DFT results

Q: What does DFT-r2SCAN give for KCrSe2 in Fd-3m, no. 227?
A: The splitting of the conduction edge between the spins is 0.80 eV.